Computed values

Rh4AuGa3 (space group P4/mmm); r2SCAN; CIELAB lightness L*: 78; a*: 0.00; CIELAB b*: 3; metric chroma C*_ab: 3
Cu2NiPS4 (space group I-4); HSE06; calculated E_g (direct): 1.73 eV
cubic SrMg(110)/hexagonal Ru(0001), fit 3; r2SCAN+rVV10; work of separation: 2.64 J m⁻²; closest atomic contact across the interface: 2.67 Å; contact potential difference Φ(SrMg) − Φ(Ru): -2.15 eV
yttrium iron carbide (YFeC) (space group P4_2/mmc); r2SCAN (remark: metallic, and in good metals electrons carry most of the heat); B/G: 1.88; longitudinal speed of sound: 6.10 km s⁻¹; shear-wave speed c_s: 3.40 km s⁻¹; mean sound velocity v_m: 3.79 km s⁻¹; θ_Debye: 448 K; minimum lattice thermal conductivity: 1.1 W m⁻¹ K⁻¹